| Compound | Symmetry | Functional | Result |
|---|---|---|---|
| ZrHfY3RbO9 | P21/m, #11 | DFT-PBEsol | cell volume 837.0 Å³; number of formula units Z 4 |
| AlKCs2Sb2 | Ibam, #72 | DFT-PBE | volume of the unit cell (Z = 4) 1027 Å³ |
| CuPdLaP2 | I-4m2, #119 | DFT-r2SCAN | cell volume 171.1 Å³; number of atoms in the cell 10; volume per atom 17.11 Å³ |
| MnNb4 | I4/m, #87 | r2SCAN+rVV10 | volume of the unit cell 164.1 Å³; number of formula units Z 2 |
| Al3Ga2P5 | I-4m2 | PET-OMAD-S (machine-learned potential) | cell volume 406.5 Å³; number of formula units Z 2 |
| Al2CrS4 | I-4 | DFT-r2SCAN | volume of the unit cell 306.5 Å³; number of atoms in the cell 14; volume per atom 21.89 Å³ |
| TiZrBa2O6 | P4mm, #99 | DFT-PBEsol | volume of the conventional unit cell 138.1 Å³; number of formula units Z 1 |
| Al3GaAs2Sb2 | Cm, #8 | DFT (LDA) | unit cell volume 402.8 Å³; number of formula units Z 2 |